compound, space group, functional, remark, result
Sc8K2S9, "P63/mmc, no. 194", r2SCAN+rVV10, -, cell volume V 768.7 Å³; number of atoms in the cell 38; volume per atom 20.23 Å³
CuPtPdNi, "I-4m2, no. 119", r²SCAN, -, cell volume V 105.5 Å³; number of formula units Z 2; volume per atom 13.19 Å³
GaIn7Fe6O21, "P63/m, no. 176", r2SCAN+U, -, cell volume V 824.6 Å³; number of atoms in the cell 70
GeGaAsS, "P3m1, no. 156", LDA, -, cell volume V 88.11 Å³; number of atoms in the cell 4
Sc2O2S, "I4/mmm, no. 139", PBEsol, -, cell volume V (Z = 2) 137.5 Å³; volume per atom 13.75 Å³
Al2InP2As, "P3m1, no. 156", PBEsol, -, cell volume V 136.9 Å³; number of formula units Z 1
Ta6CN2, "C2/m, no. 12", PET-OMat-S (machine-learned potential), -, cell volume V (18 atoms) 245.8 Å³
Zr2FeZn, P4/mmm, PBEsol, -, cell volume V 66.63 Å³; number of formula units Z 1
In2Te5(II), -, r2SCAN+rVV10, -, cell volume V (Z = 12) 2935 Å³
Ni2Si, Pnma, MS2, -, cell volume V 127.2 Å³; number of formula units Z 4
Mn3Zn, P4/mmm, r²SCAN, -, cell volume V (4 atoms) 58.00 Å³
SnGaTa6, "Pm-3, no. 200", PBE, -, cell volume V (Z = 1) 145.5 Å³; volume per atom 18.19 Å³
Ge3ZrSn2O9, "P-3m1, no. 164", r²SCAN, -, cell volume V (Z = 1) 207.0 Å³
CdN4, "C2/m, no. 12", PET-MAD-S 1.6 (machine-learned potential), -, cell volume V (10 atoms) 109.8 Å³
WMo4Al2, "R3m, no. 160", r²SCAN, -, cell volume V (hexagonal axes) 325.1 Å³; number of atoms in the cell 21
AuKS3, "C2/c, no. 15", PBEsol, -, cell volume V 511.0 Å³; number of formula units Z 4
Hg4STe3, "R3m, no. 160", Stillinger-Weber (force field), -, cell volume V (hexagonal axes) 750.8 Å³; number of formula units Z 3
ZrNb3C4, Pm-3m, r²SCAN, -, cell volume V 93.18 Å³; number of formula units Z 1; volume per atom 11.65 Å³
wurtzite ZnSe, -, r²SCAN, -, cell volume V (Z = 2) 91.07 Å³
ZrLu2O5, "Cmcm, no. 63", r²SCAN, -, cell volume V (Z = 4) 478.4 Å³
W7Ru, "Im-3m, no. 229", PBE, -, cell volume V (Z = 2) 253.9 Å³
GdNbO4, I41/a, r2SCAN+rVV10, -, cell volume V (24 atoms) 303.1 Å³
ordered Ba0.5Sr0.5TiO3, "P4mm, no. 99", MACE-MPA-0+D3(BJ) (machine-learned potential), -, cell volume V (10 atoms) 125.1 Å³
Rh3Ir5, I-4m2, BEEF-vdW, -, cell volume V 231.6 Å³; number of atoms in the cell 16
Bi3Mg4SbO14, "C2/m, no. 12", r²SCAN, -, cell volume V (44 atoms) 538.9 Å³
La4Be5B11O27F, P1, r²SCAN, -, cell volume V (Z = 1) 410.4 Å³
ZnRb2GeTe4, "I-42m, no. 121", OFR2, -, cell volume V (Z = 2) 528.0 Å³
wurtzite BP, -, LDA, -, cell volume V (Z = 2) 45.30 Å³
MnTiSr2O6, "P4/mmm, no. 123", PBEsol, not the ground state, cell volume V (Z = 1) 113.9 Å³
ordered Si0.5Ge0.25Sn0.25, "P3m1, no. 156", PBE, -, cell volume V (8 atoms) 199.2 Å³
CoBaP, "Cmce, no. 64", r²SCAN, -, cell volume V 539.8 Å³; number of formula units Z 8
CaBeH4, Cmcm, r²SCAN, -, cell volume V 253.2 Å³; number of formula units Z 4